{"compound": "AgAu5O4", "space_group": "C2/m", "method": "MACE-MPA-0 (machine-learned potential)", "unit cell volume (Z = 2) [Å³]": 348.2, "volume per atom [Å³]": 17.41}
{"compound": "Co5In", "space_group": "P-62m", "method": "PBEsol", "volume of the unit cell (Z = 1) [Å³]": 71.19}
{"compound": "magnesium scandium oxide (MgSc2O)", "space_group": "R3m", "method": "HSE06", "unit cell volume (hexagonal axes) [Å³]": 208.1, "number of formula units Z": 3}
{"compound": "Cu6SnMoSe4S4", "space_group": "Imm2", "method": "PET-MAD-S 1.6 (machine-learned potential)", "volume of the unit cell (Z = 2) [Å³]": 673.3}
{"compound": "yttrium scandium bismuth oxide (YScBi2O8)", "space_group": "P2", "method": "r²SCAN", "unit cell volume [Å³]": 158.5, "number of atoms in the cell": 12}
{"compound": "LiSbP2Se6", "space_group": "P21/c", "method": "r²SCAN+rVV10", "cell volume V (Z = 4) [Å³]": 977.2, "volume per atom [Å³]": 24.43}
{"compound": "Sn6N6TeS2", "space_group": "P-31m", "method": "PBEsol", "volume of the unit cell [Å³]": 236.8, "number of atoms in the cell": 15}
{"compound": "thallium aluminum gallium selenide (Tl2AlGaSe4)", "space_group": "I-42m", "method": "PBEsol0", "cell volume (16 atoms) [Å³]": 404.6}
{"compound": "zinc selenide (ZnSe2)", "space_group": "P63/mmc", "method": "revPBE+D3(BJ)", "volume of the unit cell (6 atoms) [Å³]": 117.3}
{"compound": "post-perovskite Mn2O3", "space_group": "Cmcm", "method": "PET-OMat-S (machine-learned potential)", "unit cell volume (20 atoms) [Å³]": 200.6}
{"compound": "scandium tantalum germanide (ScTaGe)", "space_group": "Pnma", "method": "r²SCAN", "conventional cell volume (Z = 4) [Å³]": 224.6}
{"compound": "zirconium tin sulfide (ZrSnS4)", "space_group": "P2/m", "method": "optB88-vdW", "volume of the unit cell (6 atoms) [Å³]": 139.4, "volume per atom [Å³]": 23.23}
{"compound": "intermetallic Na5Al2", "space_group": "R-3m", "method": "HSE06", "unit cell volume (hexagonal axes, 21 atoms) [Å³]": 567.0}
{"compound": "magnesium rhenium nitride (MgReN3)", "space_group": "Ama2", "method": "r²SCAN", "cell volume V (Z = 4) [Å³]": 387.8}
{"compound": "Sr2SnSbP", "space_group": "P21/m", "method": "r²SCAN+rVV10", "cell volume (10 atoms) [Å³]": 331.5}
{"compound": "lead mercury cadmium fluoride (PbHg2CdF8)", "space_group": "I-4m2", "method": "r²SCAN", "unit cell volume (24 atoms) [Å³]": 350.2}
{"compound": "InGaS3", "space_group": "R-3", "method": "r²SCAN+D3(BJ)", "conventional cell volume (hexagonal axes, Z = 6) [Å³]": 597.2}
{"compound": "zincblende PbS", "method": "optB88-vdW", "volume of the unit cell [Å³]": 300.4, "number of atoms in the cell": 8}
{"compound": "intermetallic NbVMn2", "space_group": "Cmmm", "method": "MACE-MPA-0 (machine-learned potential)", "cell volume [Å³]": 105.3, "number of formula units Z": 2}
{"compound": "Ba6Al4(B6O13)(B6O14)(BO3)2", "space_group": "P-1", "method": "rVV10", "unit-cell volume (Z = 2) [Å³]": 1451, "volume per atom [Å³]": 12.73}
{"compound": "zinc lead telluride (Zn3PbTe4)", "space_group": "P63mc", "method": "PBEsol", "volume of the unit cell [Å³]": 508.4, "number of formula units Z": 2}
{"compound": "calcium oxide (Ca4O3)", "space_group": "P4/nmm", "method": "r²SCAN", "cell volume [Å³]": 1289, "number of atoms in the cell": 70, "volume per atom [Å³]": 18.42}
{"compound": "Ba2AlAsO6", "space_group": "Fm-3m", "method": "HSE06", "volume of the conventional unit cell [Å³]": 467.0, "number of formula units Z": 4}
{"compound": "intermetallic Cd3Ag2Zn", "space_group": "Cmmm", "method": "r²SCAN", "remark": "doubtful", "unit cell volume [Å³]": 443.1, "number of formula units Z": 4}